Task: estimate the r2SCAN+rVV10 and r2SCAN result for ZrS3 (space group P2_1/m, monoclinic).
Answer: average energy of the polar longitudinal-optic modes 39 meV

Task: estimate the DFT (r2SCAN) result for ordered Mg2.5Zn0.5N2 (space group Pmmn, orthorhombic).
Answer: average energy of the polar longitudinal-optic modes 61 meV

Q: What does r2SCAN+rVV10 and r2SCAN give for K2Hg3Ge2S8 (space group C2, monoclinic)?
A: The average energy of the polar longitudinal-optic modes is 22 meV.

Q: What does r2SCAN+rVV10 and r2SCAN give for BiSe2 (space group C2/m, monoclinic)?
A: The average energy of the polar longitudinal-optic modes is 16 meV.

Task: estimate the r2SCAN+rVV10 and r2SCAN result for Rb2Ba6Sb5HO (space group I4/mcm).
Answer: average energy of the polar longitudinal-optic modes 19 meV

Task: estimate the r2SCAN+rVV10 and r2SCAN result for AgScTe2 (space group P-3m1, trigonal).
Answer: average energy of the polar longitudinal-optic modes 22 meV

Q: What does r2SCAN+rVV10 and r2SCAN give for Sr5SnS6 (space group C2/m, monoclinic)?
A: The average energy of the polar longitudinal-optic modes is 28 meV.

Task: estimate the r2SCAN+rVV10 and r2SCAN result for Sr3AlSb3 (space group Cmce, orthorhombic).
Answer: average energy of the polar longitudinal-optic modes 20 meV

Task: estimate the DFT (r2SCAN) result for ScNbIr2Sb2 (space group Pmn2_1, orthorhombic).
Answer: average energy of the polar longitudinal-optic modes 28 meV

Task: estimate the r2SCAN+rVV10 and r2SCAN result for KZnAs (space group P63/mmc).
Answer: average energy of the polar longitudinal-optic modes 23 meV

Task: estimate the r2SCAN+rVV10 and r2SCAN result for Ba3SiS5 (space group I4/mcm, tetragonal).
Answer: average energy of the polar longitudinal-optic modes 28 meV

Q: What does DFT (r2SCAN) give for GeSiON2 (space group P2_1, monoclinic)?
A: The average energy of the polar longitudinal-optic modes is 96 meV.

Task: estimate the DFT (r2SCAN) result for Ti2NiRuSb2 (space group I-42d, tetragonal).
Answer: average energy of the polar longitudinal-optic modes 36 meV

Task: estimate the DFT (r2SCAN) result for Ag5MgSbO6 (space group P-31c, trigonal).
Answer: average energy of the polar longitudinal-optic modes 41 meV

Q: What does DFT (r2SCAN) give for Y3Sb5O12 (space group I-43m, cubic)?
A: The average energy of the polar longitudinal-optic modes is 54 meV.